Calculated properties

We ran Boltzmann equation in r2SCAN+rVV10 on Cd3 Cs2 Te4 in Pnma (temperature: 300) and found that its BTE-calculated mean phonon thermal conductivity κ_ph at 300 K using the r²SCAN functional is 0.35 W m⁻¹ K⁻¹, its worst-direction phonon thermal conductivity k_ph at 300 K (Boltzmann transport, r2SCAN) is 0.26 W m⁻¹ K⁻¹, its ratio of largest to smallest principal lattice thermal conductivity at 300 K from the phonon Boltzmann equation at the r²SCAN level is 1.59, its average frequency-normalised phonon broadening at 300 K from r2SCAN including dispersion interactions is 4.8 % and its coherence fraction κ_C/(κ_P + κ_C) at 300 K in vdW-corrected r2SCAN is 35 %.
We ran Boltzmann equation in r2SCAN on lanthanum hafnate pyrochlore (temperature: 300) and found that its BTE-calculated mean phonon thermal conductivity κ_ph at 300 K using the r²SCAN functional is 2.83 W m⁻¹ K⁻¹, its worst-direction phonon thermal conductivity k_ph at 300 K (Boltzmann transport, r2SCAN) is 2.83 W m⁻¹ K⁻¹, its ratio of largest to smallest principal lattice thermal conductivity at 300 K from the phonon Boltzmann equation at the r²SCAN level is 1.00, its average frequency-normalised phonon broadening at 300 K at the r2SCAN level is 4.2 % and its relative coherence contribution to the lattice thermal conductivity at 300 K (r2SCAN) is 20.6 %.
We ran Boltzmann equation in r2SCAN on YScSe3 in Pnma (temperature: 300) and found that its BTE-calculated mean phonon thermal conductivity κ_ph at 300 K using the r²SCAN functional is 1.73 W m⁻¹ K⁻¹, its worst-direction phonon thermal conductivity k_ph at 300 K (Boltzmann transport, r2SCAN) is 1.57 W m⁻¹ K⁻¹, its ratio of largest to smallest principal lattice thermal conductivity at 300 K from the phonon Boltzmann equation at the r²SCAN level is 1.26, its average frequency-normalised phonon broadening at 300 K at the r2SCAN level is 2.3 % and its coherence fraction κ_C/(κ_P + κ_C) at 300 K from r2SCAN BTE calculations is 16.47 %.
When In1 K3 P2 in Ibam (temperature: 300) is calculated with Boltzmann equation in r2SCAN+rVV10, the BTE-calculated mean phonon thermal conductivity κ_ph at 300 K using the r²SCAN functional is 1.16 W m⁻¹ K⁻¹, the worst-direction phonon thermal conductivity k_ph at 300 K (Boltzmann transport, r2SCAN) is 1.04 W m⁻¹ K⁻¹, the ratio of largest to smallest principal lattice thermal conductivity at 300 K from the phonon Boltzmann equation at the r²SCAN level is 1.26, the average frequency-normalised phonon broadening at 300 K from r2SCAN including dispersion interactions is 3.8 % and the coherence fraction κ_C/(κ_P + κ_C) at 300 K in vdW-corrected r2SCAN is 13 %.
When silver gallium telluride in Pna21 (temperature: 300) is calculated with Boltzmann equation in r2SCAN, the BTE-calculated mean phonon thermal conductivity κ_ph at 300 K using the r²SCAN functional is 1.47 W m⁻¹ K⁻¹, the worst-direction phonon thermal conductivity k_ph at 300 K (Boltzmann transport, r2SCAN) is 1.31 W m⁻¹ K⁻¹, the ratio of largest to smallest principal lattice thermal conductivity at 300 K from the phonon Boltzmann equation at the r²SCAN level is 1.24, the average phonon broadening relative to mode frequency at 300 K from the BTE with the r2SCAN functional is 2.97 % and the coherence fraction κ_C/(κ_P + κ_C) at 300 K from r2SCAN BTE calculations is 6.03 %. As measured, AgGaTe2 (chalcopyrite, I-42d) has a thermal conductivity of 1 W/(m K) (300 K).
We ran Boltzmann equation in r2SCAN+rVV10 on CdSb2 in I4122 (temperature: 300) and found that its BTE-calculated mean phonon thermal conductivity κ_ph at 300 K using the r²SCAN functional is 1.73 W m⁻¹ K⁻¹, its worst-direction phonon thermal conductivity k_ph at 300 K (Boltzmann transport, r2SCAN) is 1.33 W m⁻¹ K⁻¹, its ratio of largest to smallest principal lattice thermal conductivity at 300 K from the phonon Boltzmann equation at the r²SCAN level is 1.90, its average phonon broadening relative to mode frequency at 300 K from the BTE with the r2SCAN functional is 3.13 % and its coherence fraction κ_C/(κ_P + κ_C) at 300 K from r2SCAN BTE calculations is 5.15 %.